First-principles data

r2SCAN+rVV10 with HSE06 band edges predicts that F at the S position in ZnIn2Se2S2 (space group P1, triclinic) (site 1a at 0.62 0.09 0.75, in the growth that favours it most) (remark: further charges may be stable) has a formation energy at the VBM for charge state +1 of -0.15 eV, a formation energy at the VBM for charge state -1 of 2.85 eV and a formation energy at the VBM for charge state -2 of 6.00 eV.

r2SCAN+rVV10 with HSE06 band edges predicts that Mg on Cu's site in CuScSb2S5 (space group Cmc21) (in the growth that favours it most) has a formation energy at the VBM for charge state +1 of 0.04 eV and a formation energy at the VBM for charge state -1 of 2.91 eV.

r2SCAN+rVV10 with HSE06 band edges predicts that Te on the Se site in In2Te2Se (space group Cc, monoclinic) (in the growth that favours it most) has a formation energy at the VBM for charge state +2 of 0.96 eV, a formation energy at the VBM for charge state +1 of 0.08 eV and a formation energy at the VBM for charge state 0 of -0.01 eV.

r2SCAN with HSE06 band edges predicts that C on N's site in wurtzite-derived Mg2SbN3 (space group Cmc21) (site 4a at 0 0.35 0.88, in equilibrium with the phases into which the crystal would decompose) (remark: further charges may be stable) has a formation energy at the VBM for charge state 0 of 4.66 eV and a formation energy at the VBM for charge state -1 of 6.11 eV.

r2SCAN+rVV10 with HSE06 band edges predicts that a vacant K site in KCuS (space group Pnma, orthorhombic) (in the growth that favours it most) (remark: further charges may be stable) has a formation energy at the VBM for charge state 0 of 1.74 eV and a formation energy at the VBM for charge state -1 of 2.71 eV.

r2SCAN+rVV10 with HSE06 band edges predicts that interstitial H in Cu2CdSnTe3S (space group Cm, monoclinic) (in the growth that favours it most) (remark: further charges may be stable) has a formation energy at the VBM for charge state +1 of 1.16 eV and a formation energy at the VBM for charge state -1 of 2.39 eV.

r2SCAN+rVV10 with HSE06 band edges gives As on Se's site in K4GeSe4 (space group P-43n) (site 24i at 0.1 0.35 0.61, in the growth that favours it most) a formation energy at the VBM for charge state +3 of 0.42 eV, a formation energy at the VBM for charge state +2 of 0.20 eV, a formation energy at the VBM for charge state +1 of 0.24 eV, a formation energy at the VBM for charge state 0 of 1.18 eV and a formation energy at the VBM for charge state -1 of 3.13 eV.

r2SCAN with HSE06 band edges predicts that Ga vacancy in Ca6GaN5 (space group P63/mcm) (in the growth that favours it most) has a formation energy at the VBM for charge state +3 of -0.79 eV, a formation energy at the VBM for charge state +2 of 0.38 eV and a formation energy at the VBM for charge state 0 of 3.20 eV.

r2SCAN+rVV10 with HSE06 band edges gives Cl at the Se position in Sr2Si2Se5 (space group P2_1/c, monoclinic) (site 4e at 0.33 0.51 0.29, in the growth that favours it most) a formation energy at the VBM for charge state +1 of -0.93 eV and a formation energy at the VBM for charge state -1 of 3.82 eV.

r2SCAN+rVV10 with HSE06 band edges gives Te on the Se site in Mg2Cd2TeSe3 (space group C2, monoclinic) (site 4c at 0.25 0.24 0.26, in the growth that favours it most) a formation energy at the VBM for charge state +2 of 0.63 eV, a formation energy at the VBM for charge state +1 of 0.14 eV and a formation energy at the VBM for charge state 0 of 0.25 eV.

r2SCAN+rVV10 with HSE06 band edges predicts that a vacant F site in SbSeF (space group P3m1, trigonal) (in the growth that favours it most) (remark: The perfect crystal gains by a distortion that a defect or a carrier set off in another calculation, so it is probably unstable at 0 K, and these numbers are for the undistorted form) has a formation energy at the VBM for charge state +1 of -1.11 eV, a formation energy at the VBM for charge state 0 of 0.09 eV and a formation energy at the VBM for charge state -1 of 1.56 eV.

r2SCAN with HSE06 band edges gives C at the O position in zircon-type yttrium orthophosphate (in the growth that favours it most) (remark: further charges may be stable) a formation energy at the VBM for charge state +1 of 2.66 eV, a formation energy at the VBM for charge state 0 of 4.34 eV, a formation energy at the VBM for charge state -1 of 8.48 eV and a formation energy at the VBM for charge state -2 of 13.72 eV.

r2SCAN with HSE06 band edges predicts that a vacant Si site in AlSiO3 (space group P-31m, trigonal) (in the growth that favours it most) has a formation energy at the VBM for charge state +2 of 9.07 eV, a formation energy at the VBM for charge state +1 of 8.49 eV and a formation energy at the VBM for charge state 0 of 9.71 eV.

r2SCAN with HSE06 band edges predicts that a vacant B site in Pb6B10O21 (space group P-1, triclinic) (site 2i at 0.28 0.83 0.24, in the growth that favours it most) (remark: further charges may be stable) has a formation energy at the VBM for charge state +1 of 2.12 eV, a formation energy at the VBM for charge state 0 of 3.54 eV, a formation energy at the VBM for charge state -1 of 5.03 eV, a formation energy at the VBM for charge state -2 of 6.43 eV and a formation energy at the VBM for charge state -3 of 8.35 eV.

r2SCAN with HSE06 band edges predicts that a vacant Se site in Cu2CdSiTeSe3 (space group Cm, monoclinic) (site 2a at 0.89 0 0.74, in the growth that favours it most) has a formation energy at the VBM for charge state 0 of 1.79 eV and a formation energy at the VBM for charge state -2 of 4.60 eV.

r2SCAN with HSE06 band edges gives F at the O position in ZnSc2O4 spinel (in the growth that favours it most) a formation energy at the VBM for charge state +1 of -2.75 eV and a formation energy at the VBM for charge state 0 of 2.11 eV.

r2SCAN with HSE06 band edges gives interstitial Si in coesite (SiO2) (space group C2/c) (in the growth that favours it most) a formation energy at the VBM for charge state -2 of 19.18 eV.

r2SCAN with HSE06 band edges predicts that K at the Ba position in BaLa2PdO5 (space group P4/mbm, tetragonal) (in the growth that favours it most) (remark: further charges may be stable) has a formation energy at the VBM for charge state +1 of 1.27 eV and a formation energy at the VBM for charge state -1 of 1.43 eV.

r2SCAN with HSE06 band edges gives interstitial H in Ba2Cu2Cd2S5 (space group C2/m, monoclinic) (in the growth that favours it most) a formation energy at the VBM for charge state +1 of 0.52 eV, a formation energy at the VBM for charge state 0 of 1.55 eV and a formation energy at the VBM for charge state -1 of 2.62 eV.

r2SCAN with HSE06 band edges predicts that Se on the O site in Sr2Bi2O2Se3 (space group C2/m, monoclinic) (in the growth that favours it most) (remark: further charges may be stable) has a formation energy at the VBM for charge state +2 of 2.29 eV, a formation energy at the VBM for charge state +1 of 1.78 eV, a formation energy at the VBM for charge state 0 of 1.83 eV and a formation energy at the VBM for charge state -2 of 4.81 eV.

r2SCAN+rVV10 with HSE06 band edges predicts that C at the Bi position in Al2BiSb (space group I-42d, tetragonal) (in the growth that favours it most) has a formation energy at the VBM for charge state 0 of 2.25 eV and a formation energy at the VBM for charge state -1 of 2.28 eV.

r2SCAN with HSE06 band edges gives B at the C position in Ho2Si4CN6 (space group P2_1/c, monoclinic) (in the growth that favours it most) a formation energy at the VBM for charge state 0 of 2.28 eV and a formation energy at the VBM for charge state -1 of 3.54 eV.

r2SCAN with HSE06 band edges gives Sb on the Sm site in Sr2SmSbO6 (space group P2_1/c, monoclinic) (in the growth that favours it most) (remark: further charges may be stable) a formation energy at the VBM for charge state +2 of -4.86 eV, a formation energy at the VBM for charge state +1 of -1.60 eV and a formation energy at the VBM for charge state 0 of 1.11 eV.

r2SCAN with HSE06 band edges gives Cl at the O position in calcium magnesium pyrophosphate (space group P-1, triclinic) (site 2i at 0.37 0.1 0.66, in the growth that favours it most) a formation energy at the VBM for charge state +1 of -1.81 eV, a formation energy at the VBM for charge state 0 of 3.35 eV and a formation energy at the VBM for charge state -1 of 7.18 eV.

r2SCAN+rVV10 with HSE06 band edges gives a vacant Ga site in Ga2TeS4 (space group I4/m, tetragonal) (in the growth that favours it most) (remark: further charges may be stable) a formation energy at the VBM for charge state +2 of 1.92 eV, a formation energy at the VBM for charge state 0 of 2.19 eV, a formation energy at the VBM for charge state -1 of 2.50 eV, a formation energy at the VBM for charge state -2 of 2.98 eV and a formation energy at the VBM for charge state -3 of 3.81 eV.

r2SCAN with HSE06 band edges gives In on the Te site in In6TeO12 (space group R-3, rhombohedral) (in the growth that favours it most) a formation energy at the VBM for charge state -3 of 10.56 eV.

r2SCAN with HSE06 band edges predicts that C at the P position in Ba3(BO3)P (space group P6_3/mmc, hexagonal) (in the growth that favours it most) has a formation energy at the VBM for charge state +2 of 2.22 eV, a formation energy at the VBM for charge state +1 of 2.33 eV, a formation energy at the VBM for charge state 0 of 3.06 eV and a formation energy at the VBM for charge state -1 of 4.46 eV.

r2SCAN with HSE06 band edges predicts that Te at the Sb position in monoclinic silver antimony sulfide (space group C2/c, monoclinic) (in the growth that favours it most) has a formation energy at the VBM for charge state +1 of -0.46 eV, a formation energy at the VBM for charge state 0 of 0.81 eV and a formation energy at the VBM for charge state -1 of 1.81 eV.

r2SCAN with HSE06 band edges predicts that Yb at the Mg position in magnesium metasilicate ilmenite (in the growth that favours it most) has a formation energy at the VBM for charge state +2 of -2.97 eV, a formation energy at the VBM for charge state +1 of -2.44 eV and a formation energy at the VBM for charge state 0 of 2.23 eV.

r2SCAN with HSE06 band edges gives Co at the Sn position in inverse spinel zinc orthostannate (space group Imma, orthorhombic) (in the growth that favours it most) a formation energy at the VBM for charge state +1 of 0.41 eV, a formation energy at the VBM for charge state 0 of 1.12 eV, a formation energy at the VBM for charge state -1 of 2.79 eV and a formation energy at the VBM for charge state -2 of 5.90 eV.

r2SCAN+rVV10 with HSE06 band edges gives interstitial Mg in Mg3Sb2 (space group P-3m1) (in the growth that favours it most) (remark: further charges may be stable) a formation energy at the VBM for charge state +2 of 0.21 eV, a formation energy at the VBM for charge state +1 of 0.82 eV and a formation energy at the VBM for charge state 0 of 1.43 eV.

r2SCAN with HSE06 band edges gives As at the Ge position in strontium orthogermanate (space group Fddd, orthorhombic) (in the growth that favours it most) a formation energy at the VBM for charge state +1 of -3.06 eV, a formation energy at the VBM for charge state 0 of 1.33 eV and a formation energy at the VBM for charge state -1 of 5.29 eV.